Computed values

InS (R3m)
functional: r2SCAN+rVV10
u_rms of In along c at 298 K: 0.132 Å
root-mean-square displacement of indium perpendicular to the c axis at 298 K: 0.110 Å
u_rms of S along c at 298 K: 0.127 Å
root-mean-square displacement of sulfur perpendicular to the c axis at 298 K: 0.108 Å